Computed values

Crystal; Space group; Theory; Remark; Result
MnNbSi2; P21; PBEsol; another spin order may be lower; net magnetic moment 1.04 μB/formula unit
B-phase vanadium dioxide; -; SCAN; -; net moment 1.00 μB/formula unit
FeCoPd4Pt10; C2/m; PBEsol; another spin order may be lower; magnetic moment 7.68 μB per formula unit
Rb2GeI2Br2; Fmm2; r2SCAN+rVV10; -; magnetic moment 0.00 μB per formula unit
Bi2AlS4Cl; P21/m; HSE06+D3; -; total spin moment per formula unit 0.00 μB
Li3Co5Pt8; P4/mmm; r²SCAN; -; net magnetic moment per f.u. 13.04 μ_B
EuNiO3; Pnma; r2SCAN+U; -; net moment 7.0 μB/formula unit
In31TcO32; P4mm; r²SCAN; -; total magnetic moment 0.00 μB/formula unit